Computed values

DFT-r2SCAN gives Co2AlGe (space group No. 123) a plasma frequency of 5.67 eV, an rms band velocity at the Fermi level of 7.14 ×10⁵ m/s, a ρλ of 11.2 ×10⁻¹⁶ Ω m², a lowest Drude plasma frequency of 5.20 eV, a highest plasma frequency ωp in any direction of 5.90 eV and a best-axis ρλ of 10.4 ×10⁻¹⁶ Ω m².

DFT-r2SCAN gives PdAu6Zn8 (space group R-3) a plasma frequency of 5.60 eV, an rms band velocity at the Fermi level of 8.23 ×10⁵ m/s, a ρλ of 13.7 ×10⁻¹⁶ Ω m², a lowest Drude plasma frequency of 5.30 eV, a highest plasma frequency ωp in any direction of 6.17 eV and a best-axis ρλ of 12.1 ×10⁻¹⁶ Ω m².

DFT-r2SCAN gives VW4Mo2 (space group P-1) a plasma frequency of 6.65 eV, an rms band velocity at the Fermi level of 8.06 ×10⁵ m/s, a ρλ of 9.55 ×10⁻¹⁶ Ω m², a lowest Drude plasma frequency of 6.45 eV, a highest plasma frequency ωp in any direction of 6.94 eV and a best-axis ρλ of 8.61 ×10⁻¹⁶ Ω m².

DFT-r2SCAN gives Pd7Pt2In3 (space group No. 69) a plasma frequency of 4.95 eV, an rms band velocity at the Fermi level of 6.11 ×10⁵ m/s, a ρλ of 13.0 ×10⁻¹⁶ Ω m², a lowest Drude plasma frequency of 4.48 eV, a highest plasma frequency ωp in any direction of 5.68 eV and a best-axis ρλ of 9.88 ×10⁻¹⁶ Ω m².

DFT-r2SCAN predicts that CaMgPtSn (space group Amm2) has a plasma frequency of 3.76 eV, an rms band velocity at the Fermi level of 5.99 ×10⁵ m/s, a ρλ of 22.4 ×10⁻¹⁶ Ω m², a lowest Drude plasma frequency of 2.86 eV, a highest plasma frequency ωp in any direction of 4.14 eV and a best-axis ρλ of 18.5 ×10⁻¹⁶ Ω m².

DFT-r2SCAN gives ScMg2Pt (space group No. 216) a plasma frequency of 4.29 eV, an rms band velocity at the Fermi level of 4.35 ×10⁵ m/s and a ρλ of 12.1 ×10⁻¹⁶ Ω m².

DFT-r2SCAN predicts that Zr2V4Ga3N3 (space group C2/c) has a plasma frequency of 1.55 eV, an rms band velocity at the Fermi level of 1.60 ×10⁵ m/s, a ρλ of 36.3 ×10⁻¹⁶ Ω m², a lowest Drude plasma frequency of 1.01 eV, a highest plasma frequency ωp in any direction of 1.78 eV and a best-axis ρλ of 25.4 ×10⁻¹⁶ Ω m².

DFT-r2SCAN gives Ca2Pt4GaSi3 (space group P-4m2) a plasma frequency of 4.61 eV, an rms band velocity at the Fermi level of 5.51 ×10⁵ m/s, a ρλ of 13.2 ×10⁻¹⁶ Ω m², a lowest Drude plasma frequency of 2.55 eV, a highest plasma frequency ωp in any direction of 5.35 eV and a best-axis ρλ of 9.91 ×10⁻¹⁶ Ω m².

DFT-r2SCAN predicts that YNi3Cu9 (space group No. 12) has a plasma frequency of 4.19 eV, an rms band velocity at the Fermi level of 4.36 ×10⁵ m/s, a ρλ of 12.9 ×10⁻¹⁶ Ω m², a lowest Drude plasma frequency of 4.08 eV, a highest plasma frequency ωp in any direction of 4.39 eV and a best-axis ρλ of 11.8 ×10⁻¹⁶ Ω m².

DFT-r2SCAN predicts that TaVB4 (space group No. 71) has a plasma frequency of 4.72 eV, an rms band velocity at the Fermi level of 5.39 ×10⁵ m/s, a ρλ of 12.7 ×10⁻¹⁶ Ω m², a lowest Drude plasma frequency of 4.27 eV, a highest plasma frequency ωp in any direction of 5.06 eV and a best-axis ρλ of 11.3 ×10⁻¹⁶ Ω m².

DFT-r2SCAN gives TiVCo (space group Amm2) a plasma frequency of 1.68 eV, an rms band velocity at the Fermi level of 1.42 ×10⁵ m/s, a ρλ of 27.0 ×10⁻¹⁶ Ω m², a lowest Drude plasma frequency of 1.43 eV, a highest plasma frequency ωp in any direction of 1.89 eV and a best-axis ρλ of 23.4 ×10⁻¹⁶ Ω m².

DFT-r2SCAN gives Y3Si2 (space group No. 127) a plasma frequency of 2.28 eV, an rms band velocity at the Fermi level of 3.13 ×10⁵ m/s, a ρλ of 32.1 ×10⁻¹⁶ Ω m², a lowest Drude plasma frequency of 2.06 eV, a highest plasma frequency ωp in any direction of 2.38 eV and a best-axis ρλ of 29.9 ×10⁻¹⁶ Ω m².

DFT-r2SCAN predicts that PdAuF4 (space group No. 15) has a plasma frequency of 1.18 eV, an rms band velocity at the Fermi level of 1.68 ×10⁵ m/s, a ρλ of 74.1 ×10⁻¹⁶ Ω m², a lowest Drude plasma frequency of 0.13 eV, a highest plasma frequency ωp in any direction of 1.80 eV and a best-axis ρλ of 34.5 ×10⁻¹⁶ Ω m².

DFT-r2SCAN predicts that Cu4AuZn5 (space group No. 123) has a plasma frequency of 8.43 eV, an rms band velocity at the Fermi level of 12.4 ×10⁵ m/s, a ρλ of 8.83 ×10⁻¹⁶ Ω m², a lowest Drude plasma frequency of 7.80 eV, a highest plasma frequency ωp in any direction of 8.73 eV and a best-axis ρλ of 8.12 ×10⁻¹⁶ Ω m².

DFT-r2SCAN gives Y2Pd9Sb (space group No. 123) a plasma frequency of 2.82 eV, an rms band velocity at the Fermi level of 5.54 ×10⁵ m/s, a ρλ of 37.5 ×10⁻¹⁶ Ω m², a lowest Drude plasma frequency of 2.27 eV, a highest plasma frequency ωp in any direction of 3.05 eV and a best-axis ρλ of 33.3 ×10⁻¹⁶ Ω m².

DFT-r2SCAN predicts that Pd7SnSb2 (space group No. 139) has a plasma frequency of 4.11 eV, an rms band velocity at the Fermi level of 6.57 ×10⁵ m/s, a ρλ of 20.8 ×10⁻¹⁶ Ω m², a lowest Drude plasma frequency of 3.99 eV, a highest plasma frequency ωp in any direction of 4.34 eV and a best-axis ρλ of 19.4 ×10⁻¹⁶ Ω m².

DFT-r2SCAN predicts that Hf3Zr2Rh2 (space group No. 12) has a plasma frequency of 2.94 eV, an rms band velocity at the Fermi level of 2.67 ×10⁵ m/s, a ρλ of 16.9 ×10⁻¹⁶ Ω m², a lowest Drude plasma frequency of 2.37 eV, a highest plasma frequency ωp in any direction of 3.68 eV and a best-axis ρλ of 11.4 ×10⁻¹⁶ Ω m².

DFT-r2SCAN gives Ta6FeRu5 (space group No. 71) a plasma frequency of 3.29 eV, an rms band velocity at the Fermi level of 2.96 ×10⁵ m/s, a ρλ of 15.0 ×10⁻¹⁶ Ω m², a lowest Drude plasma frequency of 2.48 eV, a highest plasma frequency ωp in any direction of 3.70 eV and a best-axis ρλ of 11.8 ×10⁻¹⁶ Ω m².

DFT-r2SCAN predicts that FrTlPb (space group No. 8) has a plasma frequency of 2.85 eV, an rms band velocity at the Fermi level of 6.05 ×10⁵ m/s, a ρλ of 38.4 ×10⁻¹⁶ Ω m², a lowest Drude plasma frequency of 0.36 eV, a highest plasma frequency ωp in any direction of 4.82 eV and a best-axis ρλ of 13.6 ×10⁻¹⁶ Ω m².

DFT-r2SCAN predicts that Sr2AlSi3 (space group No. 44) has a plasma frequency of 3.92 eV, an rms band velocity at the Fermi level of 6.25 ×10⁵ m/s, a ρλ of 20.8 ×10⁻¹⁶ Ω m², a lowest Drude plasma frequency of 3.13 eV, a highest plasma frequency ωp in any direction of 4.95 eV and a best-axis ρλ of 13.2 ×10⁻¹⁶ Ω m².

DFT-r2SCAN gives Cu4AgAu7 (space group No. 2) a plasma frequency of 7.30 eV, an rms band velocity at the Fermi level of 10.8 ×10⁵ m/s, a ρλ of 10.3 ×10⁻¹⁶ Ω m², a lowest Drude plasma frequency of 6.65 eV, a highest plasma frequency ωp in any direction of 7.81 eV and a best-axis ρλ of 9.14 ×10⁻¹⁶ Ω m².

DFT-r2SCAN predicts that Pd3Bi2S2 (space group No. 12) has a plasma frequency of 3.56 eV, an rms band velocity at the Fermi level of 6.07 ×10⁵ m/s, a ρλ of 25.3 ×10⁻¹⁶ Ω m², a lowest Drude plasma frequency of 2.78 eV, a highest plasma frequency ωp in any direction of 4.09 eV and a best-axis ρλ of 19.5 ×10⁻¹⁶ Ω m².

DFT-r2SCAN predicts that Hf2Ru5GaB2 (space group No. 127) has a plasma frequency of 3.57 eV, an rms band velocity at the Fermi level of 3.30 ×10⁵ m/s, a ρλ of 14.7 ×10⁻¹⁶ Ω m², a lowest Drude plasma frequency of 2.73 eV, a highest plasma frequency ωp in any direction of 4.82 eV and a best-axis ρλ of 9.11 ×10⁻¹⁶ Ω m².

DFT-r2SCAN gives SrLaAg2 (space group No. 225) a plasma frequency of 4.21 eV, an rms band velocity at the Fermi level of 4.89 ×10⁵ m/s and a ρλ of 14.3 ×10⁻¹⁶ Ω m².

DFT-r2SCAN gives Rh6Sn3B2Bi2 (space group No. 189) a plasma frequency of 2.83 eV, an rms band velocity at the Fermi level of 3.61 ×10⁵ m/s, a ρλ of 24.7 ×10⁻¹⁶ Ω m², a lowest Drude plasma frequency of 2.33 eV, a highest plasma frequency ωp in any direction of 3.05 eV and a best-axis ρλ of 22.0 ×10⁻¹⁶ Ω m².

DFT-r2SCAN predicts that Sc3CoNi8 (space group No. 160) has a plasma frequency of 2.80 eV, an rms band velocity at the Fermi level of 2.38 ×10⁵ m/s, a ρλ of 17.2 ×10⁻¹⁶ Ω m², a lowest Drude plasma frequency of 2.76 eV, a highest plasma frequency ωp in any direction of 2.88 eV and a best-axis ρλ of 16.3 ×10⁻¹⁶ Ω m².

DFT-r2SCAN gives Ba2Ag5In3 (space group No. 72) a plasma frequency of 3.11 eV, an rms band velocity at the Fermi level of 4.49 ×10⁵ m/s, a ρλ of 24.8 ×10⁻¹⁶ Ω m², a lowest Drude plasma frequency of 2.77 eV, a highest plasma frequency ωp in any direction of 3.37 eV and a best-axis ρλ of 21.0 ×10⁻¹⁶ Ω m².

DFT-r2SCAN predicts that Y3Co2Ni (space group No. 123) has a plasma frequency of 4.40 eV, an rms band velocity at the Fermi level of 5.83 ×10⁵ m/s, a ρλ of 15.8 ×10⁻¹⁶ Ω m², a lowest Drude plasma frequency of 4.23 eV, a highest plasma frequency ωp in any direction of 4.49 eV and a best-axis ρλ of 14.6 ×10⁻¹⁶ Ω m².

DFT-r2SCAN gives Mg4Rh3Au (space group R-3m) a plasma frequency of 5.52 eV, an rms band velocity at the Fermi level of 6.80 ×10⁵ m/s, a ρλ of 11.9 ×10⁻¹⁶ Ω m², a lowest Drude plasma frequency of 5.40 eV, a highest plasma frequency ωp in any direction of 5.58 eV and a best-axis ρλ of 11.9 ×10⁻¹⁶ Ω m².

DFT-r2SCAN gives Mg3Au4Ge (space group No. 166) a plasma frequency of 6.38 eV, an rms band velocity at the Fermi level of 9.94 ×10⁵ m/s, a ρλ of 12.5 ×10⁻¹⁶ Ω m², a lowest Drude plasma frequency of 5.91 eV, a highest plasma frequency ωp in any direction of 6.60 eV and a best-axis ρλ of 11.7 ×10⁻¹⁶ Ω m².

DFT-r2SCAN predicts that SrCo12B6 (space group No. 166) has a plasma frequency of 2.57 eV, an rms band velocity at the Fermi level of 2.49 ×10⁵ m/s, a ρλ of 22.6 ×10⁻¹⁶ Ω m², a lowest Drude plasma frequency of 2.04 eV, a highest plasma frequency ωp in any direction of 2.80 eV and a best-axis ρλ of 20.0 ×10⁻¹⁶ Ω m².

DFT-r2SCAN gives La2Ir4CuAs3 (space group No. 115) a plasma frequency of 2.92 eV, an rms band velocity at the Fermi level of 4.35 ×10⁵ m/s, a ρλ of 26.2 ×10⁻¹⁶ Ω m², a lowest Drude plasma frequency of 1.94 eV, a highest plasma frequency ωp in any direction of 3.30 eV and a best-axis ρλ of 20.5 ×10⁻¹⁶ Ω m².